First-principles data

Compound  Symmetry  Functional  Result
Ca2LuTaO6  P21/c  DFT (PBE)  volume of the unit cell (20 atoms) 262.0 Å³
LiGaSeS  I212121  DFT (PBEsol)  volume of the unit cell (Z = 4) 340.0 Å³
SrSb2  P21/m, #11  PET-OMAD-S (machine-learned potential)  volume of the unit cell 181.9 Å³; number of formula units Z 2; volume per atom 30.32 Å³
SbO2(OH)·H2O  Pc, #7  r²SCAN+D4  cell volume V 140.8 Å³; number of atoms in the cell 16